DFT results

We ran PET-OMat-S (machine-learned potential) on TiSi2C3 (space group #156) ((0001)-plane biaxial strain: +1.5%) and found that its mean lattice thermal conductivity at 300 K is 95.80 W/(m K), its lattice thermal conductivity across the c axis at 300 K is 116.4 W/(m K), its lattice thermal conductivity along the c axis at 300 K is 54.57 W/(m K) and its mean lattice thermal conductivity at 300 K with a single isotope of each element is 106.1 W/(m K).
We ran rev-vdW-DF2 on Si2CSn (space group Fmm2) and found that its energy of formation is 0.4 eV/atom.
When ScBr3 (space group #194) is calculated with HSE06+D3, the calculated band gap is 3.1 eV. Experiment gives ScBr3 (R-3) an optical gap of 3.5 eV (p to d band edge, approximate, optical absorption).
We ran r2SCAN+D4 on Ga4(NH3)(NH2)Cl9 (space group P1) and found that its density is 2.65 g/cm³.
When Th3C2N (space group #164) is calculated with DFT (PBEsol), the energy of formation is -0.7 eV/atom.
We ran DFT (PBE) on In2GaAl3Sb6 (space group #8) and found that its calculated band gap is 0.2 eV.
We ran DFT (PBEsol) on zinc-blende BP (space group F-43m) (+2.25% shear strain between [110] and [001]) (remark: doubtful) and found that its mean electron mass is 0.31 m_e. As measured, unstrained BP (zincblende, F-43m) has an electron mass of 0.67 m_e (300 K).
We ran rev-vdW-DF2 on a neutral W-on-Se antisite (site 2 of 3) in NbWSSe3 (space group P3m1) (24-atom cell, from the pure elements) and found that its defect formation energy is 5.1 eV.